Computed values

tetragonal ScGa intermetallic in P4/mmm, #123 by DFT-r2SCAN → size of the Ga NMR quadrupolar coupling C$_Q$ 30.4 MHz, max. NQR freq. (Ga) 15.2 MHz
monoclinic Sc$_2$NiCu$_6$ intermetallic in C2/m, #12 by DFT-r2SCAN → electron occupation of the 3d subshell per scandium atom 2.1, barycentre of the filled part of the Sc 3d band referenced to the Fermi energy -2.52 eV, electron occupation of the 3d subshell per nickel atom 8.9, barycentre of the filled part of the Ni 3d band referenced to the Fermi energy -2.13 eV, electron occupation of the 3d subshell per copper atom 9.7, barycentre of the filled part of the Cu 3d band referenced to the Fermi energy -3.25 eV
LuOsPO in P4/nmm by DFT-HSE06 → theoretical energy band gap 0.0 eV
hexagonal AlScCO (10-10) in P6$_3$mc, #186 by band alignment in G0W0 (on r²SCAN's bands) → surface ionisation potential of the most stable crystal face from one-shot GW 4.87 eV, surface one-shot GW electron affinity at the most stable facet 2.29 eV
monoclinic cesium cerium copper sulfide Cs$_2$Ce$_4$Cu$_4$S$_9$ in C2/m, #12 by DFT-r2SCAN → plasma frequency 0.41 eV, root mean square (RMS) electron velocity on the Fermi surface 0.88 ×10⁵ m/s, ρλ 495 ×10⁻¹⁶ Ω m², minimum plasma frequency 0.01 eV, largest intraband plasma frequency 0.59 eV, product of bulk resistivity and mean free path (ρ$_{0λ}$) along the optimal axis 230 ×10⁻¹⁶ Ω m²
hexagonal cerium iridium aluminum hydride CeIrAlH$_2$ in P6$_3$/mmc, #194 by DFT-r2SCAN → formation energy from the elements -0.7 eV atom⁻¹
pyrite-type magnesium peroxide, (001) in-plane biaxial strain of -4.5%, no out-of-plane cell relaxation by DFT-r2SCAN → ΔE vs. the undeformed cell 47.13 meV/atom, mean in-plane stress (negative in compression) -19.84 GPa
orthorhombic strontium lanthanum oxide SrLa$_2$O$_4$ in Pnma, #62 by DFT-HSE06 → theoretical energy band gap 4.8 eV
orthorhombic LiSb$_2$F$_7$ in Pnma, #62 by r²SCAN+rVV10 → EFG V$_{zz}$ (Li) 0.075 ×10²¹ V/m², asymmetry parameter of the electric field gradient at Li 0.94, size of the Li NMR quadrupolar coupling C$_Q$ 0.072 MHz, max. NQR freq. (Li) 0.041 MHz, EFG V$_{zz}$ (Sb) -36.0 ×10²¹ V/m², asymmetry parameter of the electric field gradient at Sb 0.01
ScZr3Co2 in Pmc21 by DFT-r2SCAN → V/N 19 Å³/atom
SnVS4 in R3m by DFT (LDA) (remark: doubtful: it relaxed to a cell whose proportions differ from the given one's by over 8%) → net spin moment 0.0 μB per atom
monoclinic Zr$_2$RhCu intermetallic in P2$_1$/m, #11 by DFT-r2SCAN → modulus of rigidity 39.6 GPa, elastic modulus 109 GPa, negative ratio of transverse to axial strain 0.37, density 8.10 g/cc, bulk modulus 140 GPa, elastic anisotropy index Aᵁ 1.8
tetragonal Lu$_2$CoGa$_8$ intermetallic in P4/mmm, #123 by DFT-r2SCAN → average Bader charge of Lu 1.43 e, average Bader charge of Co -0.57 e, average Bader charge of Ga -0.29 e
tetragonal mercury cadmium sulfide HgCdS$_2$ in P-4m2, #115 by HSE06 + SOC → intrinsic σ/τ at 900 K 0.0039 ×10¹⁸ per Ω m s
tetragonal Co$_4$Au$_5$ intermetallic in I4/mmm, #139, treated as non-magnetic by DFT-r2SCAN → DOS within ~0.4 eV of E$_F$ 2.014 states/eV per atom
rhombohedral AlGa$_6$PAs$_6$ in R3m, #160, neutral interstitial copper (Cu$_\text{i}$), 42-atom host supercell by r²SCAN+D3(BJ) (remark: doubtful) → total spin magnetic moment of the cell 0.228 μB, maximum local spin moment 0.028 μB